Calculated properties

r2SCAN+U predicts that Mn2(SO3)(OH)2 [Pnma] has an E above hull of 52 meV atom⁻¹ and a density of 3.40 g/cm^3.